DFT results

When AgAuP2O4 (Pm) (1/1 superlattice) is calculated with r2SCAN+D3(BJ) (remark: doubtful), the hole mass (harmonic mean over directions) is 0.223 m_e.

When amorphous Ca0.6Ti0.4O1.4 in contact with GaN is calculated with DFT (r2SCAN) (remark: a learned potential made the glass), the insulator density is 3.073 g/cm³ and the insulator's optical permittivity is 3.454.

When Rb3Ba2Cu2 (P-6m2) is calculated with DFT (r2SCAN), the net magnetic moment is 0.00 μB/atom.

We ran DFT (LDA) on NaCl-type indium phosphide (-2.25% uniaxial deformation along [111], cell otherwise fixed) and found that its lowest optical phonon at the zone centre (negative if imaginary) is 188.5 cm⁻¹.

When PbPa2F11 (Ibam) is calculated with DFT (r2SCAN), the spin polarisation of current is 100 %.

We ran r2SCAN+rVV10 on Cs2AgCdCl5 (Cmc2_1) and found that its field gradient Vzz (Ag) is 11.0 ×10²¹ V/m², its field gradient's asymmetry (Ag) is 0.64, its field gradient Vzz (Cd) is -6.62 ×10²¹ V/m² and its field gradient's asymmetry (Cd) is 0.87.

When ZrNbMo2Cr4C4 (I4mm) is calculated with r2SCAN+SOC, the density of states within about 0.4 eV of the Fermi level is 0.605 states/eV per atom.

When Co2Mn3O8 (Pmn2_1) is calculated with DFT (r2SCAN), the Curie Weiss temperature is -305 K.

We ran r2SCAN+rVV10 on the InSbTe(201) surface (Pnma) (remark: may be polar) and found that its surface energy is 0.51 J/m2.

We ran DFT (r2SCAN) on Ca2Pd6Sb (C2/m) and found that its resistivity times mean free path along worst axis is 20.5 ×10⁻¹⁶ Ω m².

We ran DFT (r2SCAN) on ordered CaMg0.5Zn0.5 (P4/mmm) and found that its quadrupole coupling size (Mg) is 1.07 MHz, its highest NQR line (Mg) is 0.322 MHz, its field gradient Vzz (Zn) is -0.06 ×10²¹ V/m², its field gradient's asymmetry (Zn) is 0.00, its quadrupole coupling size (Zn) is 0.190 MHz and its highest NQR line (Zn) is 0.057 MHz.

When Sc3Ru2Cd (P4/mmm) is calculated with DFT (r2SCAN), the wavelength (dip in reflectance) is 420 nm and the reflectance (dip in reflectance) is 40 %.